DFT results

| Formula | Symmetry | Theory | Result |
|---|---|---|---|
| tetragonal HfTa3Ge2 | P4mm, #99 | DFT-PBE | density 13.40 g/cm³; energy above competing phases 62 meV/atom; cohesive energy 6.75 eV/atom; states at Fermi level 0.44 per eV per atom |
| orthorhombic Li2SrCdP2 | Pmc21, #26 | DFT-PBEsol | density 3.87 g/cm³ |
| hexagonal LaPd5 | P6/mmm, #191 | DFT-PBEsol | density 10.35 g/cm³; states at Fermi level 0.98 per eV per atom |
| hexagonal Ti3Se4 | P63/m, #176 | DFT-r2SCAN | density 5.03 g/cm³; energy above competing phases -30 meV/atom; cohesive energy 4.82 eV/atom; states at Fermi level 0.30 per eV per atom |